First-principles data

Rb2MnTe2 [Ibam] by rVV10 (remark: other calculations of this phase find no net moment) → total magnetic moment 5.0 μB/formula unit